Simulation summary

1. Fe4 Ni3 Pt2 [Imm2, orthorhombic]: EAM (force field) volume of the conventional unit cell (18 atoms) 208.7 Å³
2. Co2 Ga1 Nb1 [Fm-3m, cubic]: DFT (r2SCAN) conventional cell volume 207.8 Å³, number of formula units Z 4
3. Ag2 Co5 [C2/m, monoclinic]: DFT-PBE unit cell volume 182.2 Å³, number of atoms in the cell 14
4. As1 Ga2 Hg1 Li2 [P3m1, trigonal]: PET-OMAD-S (machine-learned potential) unit cell volume 112.8 Å³, number of atoms in the cell 6
5. Nb1 Ta8 V5 [Pm, monoclinic]: DFT-PBEsol unit cell volume 224.4 Å³, number of formula units Z 1
6. Ti2WO6 [P42/mnm]: DFT (r2SCAN) cell volume (Z = 2) 192.6 Å³
7. Co5 Y1 [Imma, orthorhombic]: DFT (r2SCAN) volume of the conventional unit cell 331.0 Å³, number of atoms in the cell 24
8. Ti3N4 [P63/m]: DFT (r2SCAN) unit-cell volume 166.3 Å³, number of formula units Z 2, volume per atom 11.88 Å³
9. Al3 Au2 Sr2 [C2/m, monoclinic]: DFT (r2SCAN) volume of the conventional unit cell 327.3 Å³, number of formula units Z 2
10. wurtzite HgSe [P63mc]: DFT-PBEsol volume of the unit cell (Z = 2) 115.5 Å³
11. Ru4 Se1 Te7 [R3, rhombohedral]: hybrid DFT (HSE06) conventional cell volume (hexagonal axes) 765.7 Å³, number of formula units Z 3
12. Al1 Ge1 P1 [P3m1, trigonal]: r2SCAN+rVV10 volume of the conventional unit cell 127.4 Å³, number of formula units Z 2
13. Mo2 N3 W1 [P63/mmc, hexagonal]: DFT (r2SCAN) unit-cell volume (Z = 2) 120.6 Å³, volume per atom 10.05 Å³
14. columbium carbide (NbC) [P-6m2, hexagonal]: PBE+SOC conventional cell volume (2 atoms) 23.24 Å³
15. Hg3 Se1 Te2 [P3m1, trigonal]: Stillinger-Weber (force field) unit-cell volume 190.6 Å³, number of formula units Z 1, volume per atom 31.77 Å³
16. Mn1 Sn1 Te5 [I-4, tetragonal]: r2SCAN+rVV10 unit cell volume 468.9 Å³, number of atoms in the cell 14
17. beryllium tetrafluoroborate (Be(BF4)2) [I4122, tetragonal]: DFT (r2SCAN) conventional cell volume (44 atoms) 738.8 Å³
18. Ag2 Au1 Rb1 S2 [C2/c, monoclinic]: hybrid DFT (HSE06) unit-cell volume 742.4 Å³, number of atoms in the cell 24, volume per atom 30.93 Å³
19. Ba1 Ca3 Cu2 Pd6 [R3m, rhombohedral]: hybrid DFT (HSE06) volume of the unit cell (hexagonal axes, 36 atoms) 697.2 Å³
20. Ba2RuTaO6 [Fm-3m]: SevenNet-l3i5 (machine-learned potential) cell volume V (Z = 4) 553.8 Å³
21. Ag1 Br2 Cu1 [P-4m2, tetragonal]: DFT (r2SCAN) unit cell volume 104.5 Å³, number of formula units Z 1
22. Ag2 F8 Lu1 Na1 [I422, tetragonal]: DFT (r2SCAN) cell volume V (Z = 2) 318.0 Å³
23. CaY4S7 [Cm]: DFT (r2SCAN) volume of the conventional unit cell 556.3 Å³, number of atoms in the cell 24
24. B3 C1 Nb6 [Amm2, orthorhombic]: DFT (r2SCAN) cell volume 249.1 Å³, number of atoms in the cell 20
25. palladium (Pd): DFT-PBEsol unit cell volume 58.20 Å³, number of atoms in the cell 4
26. Cl6 Na2 Rb1 Tb1 [R3, rhombohedral]: DFT-PBEsol cell volume (hexagonal axes, 30 atoms) 844.8 Å³
27. CaCrO2 [P4/mmm]: DFT-PBE unit cell volume (Z = 1) 48.72 Å³, volume per atom 12.18 Å³
28. Al1 Ga1 N1 P1 [P3m1, trigonal]: DFT-PBE cell volume 64.24 Å³, number of atoms in the cell 4, volume per atom 16.06 Å³
29. MgZnRh4O8 [F-43m]: MACE-MPA-0 (machine-learned potential) cell volume 648.8 Å³, number of atoms in the cell 56
30. Hf1 S1 Se3 Zr1 [Pm, monoclinic]: rev-vdW-DF2 unit cell volume (6 atoms) 146.1 Å³
31. Co8 Ga7 Ge5 [P1, triclinic]: DFT (r2SCAN) cell volume V (20 atoms) 268.8 Å³, volume per atom 13.44 Å³
32. HfTiSi4 [Amm2]: DFT-PBEsol unit cell volume 180.0 Å³, number of atoms in the cell 12, volume per atom 15.00 Å³